## NaAuTe (Pnma)
r2SCAN meta-GGA results
magnetic moment per atom: 0.00 μ_B/atom

## PbGaO(BO3) (Pnma)
r2SCAN+rVV10 results
magnetic moment per atom: 0.00 μ_B/atom

## Be2MoSi2N5 (P3m1)
r2SCAN meta-GGA results
remark: the magnetic order is undecided
magnetic moment per atom: 0.10 μ_B/atom

## AgLiO (I4/mmm)
r2SCAN+rVV10 results
magnetic moment per atom: 0.00 μ_B/atom

## ZnCsSiTe3 (C2/m)
DFT (PBEsol) results
magnetic moment per atom: 0.00 μ_B/atom

## GaCu2Zr2 (P4/mbm)
r2SCAN meta-GGA results
magnetic moment per atom: 0.00 μ_B/atom

## SnZn2Se4 (I-4)
r2SCAN+rVV10 results
magnetic moment per atom: 0.00 μ_B/atom

## barium monoferrite (Fe2BaS4)
r2SCAN meta-GGA results
magnetic moment per atom: 0.00 μ_B/atom

## Zn3RhSc2 (R-3m)
r2SCAN meta-GGA results
magnetic moment per atom: 0.00 μ_B/atom

## rhombohedral double perovskite TaBiBa2O6
r2SCAN meta-GGA results
magnetic moment per atom: 0.00 μ_B/atom

## ordered Ba0.5Ca0.5Bi (P21/m)
r2SCAN+rVV10 results
magnetic moment per atom: 0.00 μ_B/atom

## MoSr3O6 (P-1)
r2SCAN meta-GGA results
magnetic moment per atom: 0.00 μ_B/atom

## CsMnSb2 (I4/mmm)
r2SCAN+rVV10 results
magnetic moment per atom: 0.00 μ_B/atom

## Al2Ni9Ge (P-3m1)
r2SCAN meta-GGA results
magnetic moment per atom: 0.18 μ_B/atom

## Li2NiMnO4 (P2/m)
r2SCAN+U results
magnetic moment per atom: 0.00 μ_B/atom

## LuOF (P4/nmm)
r2SCAN meta-GGA results
magnetic moment per atom: 0.00 μ_B/atom

## Ti3C2F2 (P-3m1)
r2SCAN+rVV10 results
magnetic moment per atom: 0.00 μ_B/atom

## GaZnRh4Li2 (R-3m)
r2SCAN meta-GGA results
magnetic moment per atom: 0.00 μ_B/atom

## SnSrO3 (R-3)
HSE06 hybrid DFT results
magnetic moment per atom: 0.00 μ_B/atom

## BeSc2S4 (Fd-3m)
r2SCAN meta-GGA results
magnetic moment per atom: 0.00 μ_B/atom

## Tl2GeF6 (P-3m1)
HSE06 hybrid DFT results
magnetic moment per atom: 0.00 μ_B/atom

## ZnPt(CN)3 (C2/m)
r2SCAN meta-GGA results
magnetic moment per atom: 0.00 μ_B/atom

## Ta2B (I4/mcm)
DFT (PBE) results
magnetic moment per atom: 0.00 μ_B/atom

## CrScF5 (P-1)
r2SCANh results
magnetic moment per atom: 0.00 μ_B/atom